compound  symmetry  method  highest polar longitudinal frequency [cm-1]
RbNa$_3$Li$_{12}$Si$_4$O$_{16}$  I4/m  DFT-r2SCAN  1022
V(BF$_4$)$_2$  C2/m  r2SCAN+U+rVV10 and HSE06  1330
BiCu2O2Se2Y  P4mm  DFT-r2SCAN  533
ScInSe$_3$ (scandium indium selenide)  Cmc2$_1$  r2SCAN and r2SCAN+rVV10  288
Eu$_2$(CN$_2$)Cl$_2$  C2/m  r2SCAN and HSE06  2112
brownmillerite-type Ca$_2$Cr$_2$O$_5$  -  r2SCAN+U and HSE06  784
La$_2$O$_2$(O$_2$)  Amm2  DFT-r2SCAN  843
LaCuSe2  P21/c  DFT-r2SCAN  213
Cu$_2$WTe$_4$ (copper tungsten telluride)  I$\bar{4}$2m  r2SCAN and r2SCAN+rVV10  247
Cu$_3$TiO$_4$ (copper titanium oxide)  P2/m  r2SCAN+U and HSE06  776
Zn$_2$Si$_2$AsP$_3$  C2  DFT-r2SCAN  505
Sm(SeO3)Cl  Pnma  DFT-r2SCAN  903
WO$_2$Cl$_2$  Pmc2$_1$  r2SCAN and r2SCAN+rVV10  1002
ZnScAlS$_4$ (zinc scandium aluminum sulfide)  Imma  DFT-r2SCAN  437
La3ZnAlS7  P63  DFT-r2SCAN  486
V$_3$Mo(PO$_4$)$_6$  P1  r2SCAN+U and HSE06  1205
LaCu$_2$O$_4$ (lanthanum copper oxide)  C2/c  r2SCAN and HSE06  661
Cu$_2$InO$_4$ (copper indium oxide)  I4$_1$/a  r2SCAN and PBEsol+U  639
hexagonal LaCl$_3$  -  r2SCAN and r2SCAN+rVV10  255
double perovskite Ba$_2$ZnMoO$_6$  -  DFT-r2SCAN  699
bonaccordite (Ni$_2$FeO$_2$(BO$_3$))  -  r2SCAN+U and HSE06  1338
TiSnO$_4$ (titanium tin oxide)  I$\bar{4}$m2  DFT-r2SCAN  824
FeP$_4$O$_{11}$  P$\bar{1}$  r2SCAN+U and HSE06  1375
Gd$_2$SiO$_5$  C2/c  r2SCAN and HSE06  1046